Task: estimate the HSE06 result for the ordered Hg0.25Zn0.75Te(010) surface in Cm, No. 8 (10.9 Å thick film).
Answer: surface electron affinity 3.58 eV

Q: What does TASK give for the LaSeCl(100) surface in Pnma, No. 62 (18.8 Å thick film)?
A: The surface electron affinity is 3.76 eV.

Task: estimate the r²SCAN result for the cubic perovskite ZrSrO3(210) surface (ZrO2-terminated, with SrO beneath, from the bulk band edges).
Answer: surface electron affinity 1.56 eV

Q: What does HSE06 give for the (01-11) surface of GeSi7O16 in P3121 (ending in 4 O over Ge2Si10O16, from the bulk band edges)?
A: The surface electron affinity is 3.01 eV.